Crystal; Symmetry; Case; Theory; Remark; Result
hexagonal La2O3; -; B_i migration, -1 charge state, unpaired electrons: 2; HSE06; "If the spin changes on the way, to 0 unpaired electrons, the barrier in r2SCAN could be as low as 1.32 eV; If the spin changes on the way, to 0 unpaired electrons, the barrier in HSE06 could be as low as 1.39 eV; this method missed its lab check"; energy barrier for diffusion within the (0 0 1) plane 1.94 eV
ZnSe; F-43m; C migration by the interstitial mechanism, zinc-blende, charge 0, unpaired electrons: 2; HSE06; "If the spin changes on the way, to 0 unpaired electrons, the barrier in r2SCAN could be as low as 0.99 eV; If the spin changes on the way, to 0 unpaired electrons, the barrier in HSE06 could be as low as 0.88 eV; In r2SCAN, in the smaller cell, this record's own spin lies at only 0.86 eV at the highest saddle of the path with 0 unpaired electrons"; E_mig for 3D diffusion 1.46 eV